Simulation summary

Compound & Space group & Functional & Remark & B/G & P-wave velocity VP [km s⁻¹] & Transverse sound velocity [km s⁻¹] & vm [km s⁻¹] & θ_Debye [K] & Minimum lattice contribution to the thermal conductivity [W/mK] \\
\hline
Ba3CaTi2O8 & P-3m1 & r2SCAN & - & 2.49 & 5.00 & 2.56 & 2.87 & 334 & 0.86 \\
ZrTi2Mn & P4/mmm & r2SCAN & metallic, and in good metals electrons carry most of the heat & 2.70 & 5.60 & 2.79 & 3.13 & 365 & 0.96 \\
Sc3NiRu2In3 & P-62m & r2SCAN & metallic, and in good metals electrons carry most of the heat & 3.53 & 4.65 & 2.11 & 2.38 & 269 & 0.71 \\
NiCu3 & R-3m & r2SCAN & metallic, and in good metals electrons carry most of the heat & 2.56 & 5.41 & 2.74 & 3.07 & 410 & 1.2 \\